TiGeO4 in Cmmm, No. 65 / rigid-ion Morse (force field) / unit cell volume (Z = 2) 119.1 Å³ / volume per atom 9.925 Å³